Computed values

71.8SiO2–19.2Al2O3–9B2O3 glass (mol%) | r²SCAN+rVV10 (remark: a learned potential made the glass) | vibrational entropy at 300 K: 1.70 k_B per atom | zero-point energy: 104 meV/atom
amorphous As48In17Se35 | r²SCAN+rVV10 (remark: a learned potential made the glass) | vibrational entropy at 300 K: 4.90 k_B per atom | zero-point energy: 25.9 meV/atom
amorphous Hf59Si29Y12 oxide | r²SCAN+rVV10 (remark: a learned potential made the glass) | vibrational entropy at 300 K: 2.24 k_B per atom | zero-point energy: 77.6 meV/atom
Si0.66Zr0.19Mg0.15O1.023N0.551 glass | r²SCAN+rVV10 (remark: a learned potential made the glass) | vibrational entropy at 300 K: 1.70 k_B per atom | zero-point energy: 95.5 meV/atom
Sb25Te75 glass | r²SCAN+rVV10 (remark: a learned potential made the glass) | vibrational entropy at 300 K: 6.19 k_B per atom | zero-point energy: 16.1 meV/atom
amorphous Ti46Nb32Ta22 oxide | r²SCAN+rVV10 (remark: a learned potential made the glass) | vibrational entropy at 300 K: 2.24 k_B per atom | zero-point energy: 73.1 meV/atom
93HfO2-7GeO2 glass (mol%) | r²SCAN+rVV10 (remark: a learned potential made the glass) | vibrational entropy at 300 K: 2.44 k_B per atom | zero-point energy: 68.2 meV/atom
40HfO2–15.5La2O3–31SrO–13.5Al2O3 glass (mol%) | r²SCAN+rVV10 (remark: a learned potential made the glass) | vibrational entropy at 300 K: 2.69 k_B per atom | zero-point energy: 63.2 meV/atom
Ga24Sb18Se33Te25 glass | r²SCAN+rVV10 (remark: a learned potential made the glass) | vibrational entropy at 300 K: 5.17 k_B per atom | zero-point energy: 23.6 meV/atom
Co56Zr17B15Fe12 glass | r²SCAN (remark: a learned potential made the glass) | vibrational entropy at 300 K: 3.34 k_B per atom | zero-point energy: 43.4 meV/atom
77Al2O3–23SiO2 glass (mol%) | r²SCAN+rVV10 (remark: a learned potential made the glass) | vibrational entropy at 300 K: 1.56 k_B per atom | zero-point energy: 93.4 meV/atom
amorphous Si79Al21 oxynitride with 27% N | r²SCAN+rVV10 (remark: a learned potential made the glass) | vibrational entropy at 300 K: 1.53 k_B per atom | zero-point energy: 104 meV/atom